Calculated properties

HSE06 run on Be2Zn3S5 (P21) finished: theoretical band gap = 4.39 eV
r2SCAN+rVV10 run on barium selenide (Pm-3m), at 300 K finished: lattice thermal conductivity = 2.3 W/(m K), isotopically pure lattice thermal conductivity = 2.3 W/(m K), lattice thermal conductivity in 100 nm grains = 1.8 W/(m K), lattice thermal diffusivity = 1.7 mm²/s, isochoric heat capacity = 1.32 MJ/(m³ K), heat capacity weighted anharmonic linewidth percent of frequency = 6.9
r2SCAN run on Co6Nb5Ta2 (R-3m) finished: plasma frequency = 2.05 eV, rms Fermi velocity = 1.54 ×10⁵ m/s, resistivity times mean free path = 20.0 ×10⁻¹⁶ Ω m², lowest plasma frequency = 1.87 eV, highest plasma frequency = 2.14 eV, resistivity times mean free path along best axis = 18.6 ×10⁻¹⁶ Ω m²
HSE06 run on diamond cubic silicon, Ge_Si-Sn_Si finished: binding energy (positive if they attract) (Ge_Si(0) + Sn_Si(0) → Ge_Si–Sn_Si(0)) = 0.01 eV
r2SCAN run on SrGe2Bi (P4/mmm) finished: lowest optical phonon at the zone centre (negative if imaginary) = -86.25 cm⁻¹
r2SCAN run on AlCo5NbTi (P4/mmm), neutral Nb_Al, 32-atom cell finished: mean outward shift of the defect site's first shell of neighbours = 0.062 Å, largest shift of a host atom = 0.071 Å
r2SCAN+rVV10 run on SnAs2 (Pbam), temperature: 300 finished: lattice thermal conductivity along c at 300 K by the Boltzmann equation in r2SCAN = 16.68 W/(m K)
r2SCAN run on Zr2Hf6N (Fm-3m), Pb_Hf, 1 in 24 finished: lattice constant a = 9.035 Å, mean distance from the doped site to its nearest neighbour = 2.835 Å, change in volume per atom = 0.815 %
r2SCAN+rVV10 with HSE06 band edges run on Rb2K2OI2 (I4/mmm), O vacancy (remark: further charges may be stable) finished: emission width at 300 K (electron capture at charge +2) = 0.38 eV
r2SCAN run on ScY3S6 (P21/m) finished: hole mass (at 5° from [10−1]) = 0.35 m_e, hole mass (along b) = 1.6 m_e, hole mass (at 7° from [101]) = 2.4 m_e
r2SCAN+rVV10 run on C6H6CdN10O2S (P-1) finished: nearest neighbours (C–H) = 1.08 Å, nearest neighbours (N–N) = 1.15 Å, nearest neighbours (C–N) = 1.31 Å, nearest neighbours (O–S) = 1.42 Å, nearest neighbours (Cd–N) = 2.31 Å
HSE06 run on CrBrI2 (Cmcm) (remark: not the ground state; doubtful: it includes the strain energy of another functional's geometry) finished: energy relative to the Ama2 structure = -4.03 meV/atom